First-principles data

When Y4STe5 (space group #12) is calculated with HSE06, the cell volume is 660.3 Å³, the number of atoms in the cell is 20 and the volume per atom is 33.02 Å³.

When Nb14SnSb (space group Cmmm) is calculated with r2SCAN, the cell volume (Z = 2) is 588.2 Å³.